Simulation summary

Calculations on CuNiAuO<sub>4</sub> (copper nickel gold oxide) [Imma] with r2SCAN+U yield a net magnetic moment per formula unit of 1.94 μB.

With LDA, we obtain for intermetallic FeCo<sub>2</sub>Ni [P4/mmm] a net magnetic moment per formula unit of 6.47 μB.

With LDA, we obtain for intermetallic LaRh<sub>2</sub>Be<sub>3</sub> [P6/mmm] a net magnetic moment per formula unit of 0.00 μB.

Calculations on TiSb<sub>2</sub> (titanium antimonide) [Pnnm] with r2SCAN+rVV10 yield a net magnetic moment per formula unit of 0.00 μB.

Calculations on intermetallic NbNi<sub>4</sub>Sn [F-43m] with r2SCAN (remark: another spin order may be lower) yield a net magnetic moment per formula unit of 1.11 μB.

With HSE06, we obtain for intermetallic MnNi<sub>2</sub>Al<sub>3</sub> [P4/mmm] a net magnetic moment per formula unit of 3.42 μB.

With PBEsol+U, we obtain for rock-salt VO a net magnetic moment per formula unit of 0.00 μB.

Calculations on Li<sub>2</sub>AgLuCl<sub>6</sub> (lithium silver lutetium chloride) [P312] with r2SCAN yield a net magnetic moment per formula unit of 0.00 μB.

Calculations on Mo2CH [P-3m1] with r2SCAN yield a net magnetic moment per formula unit of 0.00 μB.

Calculations on CrPdAgAu [Pmmm] with LDA (VWN) (remark: another spin order may be lower) yield a net magnetic moment per formula unit of 4.12 μB.

Calculations on CsH (cesium hydride) [Fd-3m] with r2SCAN+rVV10 yield a net magnetic moment per formula unit of 0.00 μB.

Calculations on MnFe2 [Cmmm] with revPBE (remark: another spin order may be lower) yield a net magnetic moment per formula unit of 5.32 μB.

Calculations on MoCoSi (molybdenum cobalt silicide) [F-43m] with PBE yield a net magnetic moment per formula unit of 0.00 μB.

Calculations on Ti<sub>4</sub>TaWRe<sub>2</sub>Cd<sub>2</sub> [P4mm] with r2SCAN+rVV10 yield a net magnetic moment per formula unit of 0.00 μB.

Calculations on intermetallic Zr<sub>2</sub>FeRh [Cmmm] with BEEF-vdW (remark: another spin order may be lower) yield a net magnetic moment per formula unit of 0.80 μB.

With r2SCAN, we obtain for InZr<sub>4</sub>S<sub>8</sub> (indium zirconium sulfide) [F-43m] a net magnetic moment per formula unit of 0.00 μB.

With r2SCAN, we obtain for Ti<sub>6</sub>In<sub>2</sub>C (titanium indium carbide) [Fm-3m] a net magnetic moment per formula unit of 5.53 μB.

With PBE, we obtain for Li2CrO3 [C2/c] (remark: other calculations of this phase find no net moment) a net magnetic moment per formula unit of 2.00 μB.

Calculations on KWO<sub>3</sub> (potassium tungsten oxide) [Pm-3m] with PBE yield a net magnetic moment per formula unit of 0.00 μB.

With r2SCAN, we obtain for Y<sub>2</sub>S<sub>3</sub> (yttrium sulfide) [C2/m] a net magnetic moment per formula unit of 0.00 μB.

Calculations on SrZnSnSe4 [Pnnm] with r2SCAN yield a net magnetic moment per formula unit of 0.00 μB.

Calculations on Rb<sub>3</sub>NaFe<sub>2</sub>Cl<sub>8</sub> (rubidium sodium iron chloride) [C2/m] with r2SCAN+U+rVV10 yield a net magnetic moment per formula unit of 0.00 μB.

Calculations on Sc<sub>3</sub>RhO<sub>6</sub> (scandium rhodium oxide) [R3] with r2SCAN+rVV10 yield a net magnetic moment per formula unit of 0.00 μB.

With r2SCAN+rVV10, we obtain for Rb<sub>2</sub>CeBr<sub>6</sub> (rubidium cerium bromide) [Fm-3m] a net magnetic moment per formula unit of 0.00 μB.

Calculations on La<sub>3</sub>Sc<sub>2</sub>AlO<sub>9</sub> (lanthanum scandium aluminum oxide) [P-3c1] with r2SCAN yield a net magnetic moment per formula unit of 0.00 μB.

Calculations on wilhelmkleinite (ZnFe<sub>2</sub>(AsO<sub>4</sub>)<sub>2</sub>(OH)<sub>2</sub>) with r2SCAN+U yield a net magnetic moment per formula unit of 0.00 μB.

With r2SCAN+rVV10, we obtain for Ba<sub>2</sub>InAs<sub>2</sub>F [P2<sub>1</sub>2<sub>1</sub>2<sub>1</sub>] a net magnetic moment per formula unit of 0.00 μB.

Calculations on SrLa<sub>2</sub>O<sub>4</sub> (strontium lanthanum oxide) [R-3m] with r2SCAN+U yield a net magnetic moment per formula unit of 0.00 μB.

With r2SCAN, we obtain for Rh2NiSn [I4/mmm] a net magnetic moment per formula unit of 1.50 μB.

With PBE+U, we obtain for BaCaFe<sub>4</sub>O<sub>7</sub> (barium calcium iron oxide) [Cc] a net magnetic moment per formula unit of 0.00 μB.

With r2SCAN, we obtain for intermetallic SrLaAg<sub>3</sub> [Cmcm] a net magnetic moment per formula unit of 0.43 μB.

With PBE+U, we obtain for LaVBiO<sub>6</sub> (lanthanum vanadium bismuth oxide) [P-31c] a net magnetic moment per formula unit of 0.00 μB.